Simulation summary

Sr₂CN₂F₂ in P3̄m1, trigonal by DFT-r2SCAN -> frequency of the lowest Γ-point optical mode (negative values denote imaginary frequencies) 69.76 cm^-1
copper(II) sulphide (CuS) in P6₃mc, hexagonal, (0001) in-plane biaxial strain of +2.4% by DFT-PBEsol -> frequency of the lowest Γ-point optical mode (negative values denote imaginary frequencies) 20.16 cm^-1
Cd₂Hg₂STe₃ in R3m, rhombohedral by MACE-MPA-0 (machine-learned potential) -> frequency of the lowest Γ-point optical mode (negative values denote imaginary frequencies) 18.23 cm^-1
CrRh3 in Pm-3m by SevenNet-l3i5 (machine-learned potential) -> frequency of the lowest Γ-point optical mode (negative values denote imaginary frequencies) 113.9 cm^-1